* GaRaSiH (P3m1): r2SCAN (remark: with a line 98% as strong at 892 cm⁻¹) frequency ω of the phonon with the highest infrared intensity 1210 cm^-1